MnFe₄Si₃ (Im3̄m, No. 229) by r2SCAN meta-GGA => magnetic moment 3.00 μB/formula unit
AgCuMnSiTe₄ (I4̄, No. 82) by HSE06 hybrid DFT (remark: another spin order may be lower) => total spin moment 5.00 μB per formula unit